Calculated properties

Hg3 S1 Se2 (Cmc21) by DFT (r2SCAN) → cell volume 680.5 Å³, number of formula units Z 4
As1 Rh1 Y1 (I41md) by PET-OMat-S (machine-learned potential) → cell volume 243.0 Å³, number of atoms in the cell 12, volume per atom 20.25 Å³
Ti2CAs (P63/mmc) by DFT (r2SCAN) → cell volume (Z = 2) 106.1 Å³
O1 Ru3 (P-31c) by DFT-PBEsol → cell volume (16 atoms) 193.7 Å³
C1 Si2 (I-4m2) by PET-MAD-S 1.6 (machine-learned potential) → cell volume 153.7 Å³, number of formula units Z 4
ordered Cd0.5Zn0.5Se (P-4m2) by DFT (r2SCAN) → cell volume 102.6 Å³, number of atoms in the cell 4
As4 Ga2 Mg1 Si1 (Aem2) by SG4 → cell volume (Z = 4) 733.7 Å³
B1 Ni2 W4 (Fd-3m) by DFT-PBE → cell volume 1481 Å³, number of atoms in the cell 112